Calculated properties

In$_{2}$Ca$_{3}$O$_{6}$ (I4/mmm, #139) | HSE06 hybrid DFT | calculated band-gap energy 2.37 eV
Sc$_{7}$Sb$_{2}$Te$_{2}$ (Imm2, #44) | r2SCAN meta-GGA | main component V$_{zz}$ of the EFG tensor at Sb -9.62 ×10²¹ V/m² | electric field gradient asymmetry η at the antimony nucleus 0.86 | unsigned quadrupole coupling constant (QCC) of Sb 126 MHz | highest-frequency Sb NQR line 34.2 MHz
RhPtBaO$_{6}$ (P312, #149) | r2SCAN + SOC | magnetic anisotropy constant K 9.62 MJ/m³ | MAE 8.2 meV per magnetic atom
Zn$_{2}$Sc$_{6}$CO (Fm-3m, #225) | r2SCAN meta-GGA | elastic stiffness constant C$_{11}$ 216 GPa | elastic stiffness constant C$_{12}$ 47.9 GPa | elastic stiffness constant C$_{44}$ 83.8 GPa